Computed values

C18H14F4N2O2 (P-1, #2) / r2SCAN+rVV10 / incompressibility: 18 GPa
ErFe2Si2 (I4/mmm, #139), +2% biaxial strain in the (001) plane / PBEsol+SOC / net magnetic moment μ: 0.57 Bohr magnetons per atom